First-principles data

Within vdW-DF-cx, rock-salt magnesium monosulfide (space group #225) (remark: doubtful: it includes the strain energy of another functional's geometry) is found to have an energy relative to the P3m1 structure of -85.34 meV/atom.